Within r2SCAN+rVV10, the lithium oxide (110)–titanium(0001) interface is found to have an interface distance d_int of 2.30 Å.